DFT-r2SCAN gives Ba2HfF8 (Cm) a computed non-polar reference's band gap of 7.09 eV. DFT-r2SCAN gives orthorhombic strontium bismuth tantalate (#41) a computed non-polar reference's band gap of 2.69 eV.